First-principles data

Ge$_{3}$Si$_{4}$C$_{3}$ (Cm, monoclinic), neutral point defect V$_{Si}$ (next to 3 Ge and 1 Si), simulation box of 30 atoms | PBEsol | density of states within about 0.4 eV of the Fermi level 0.183 states/eV per atom